Calculated properties

r²SCAN+rVV10 predicts that SrHAt (P4/nmm) has a Sr–H nearest-neighbor distance of 2.51 Å and a Sr–At nearest-neighbor distance of 3.48 Å.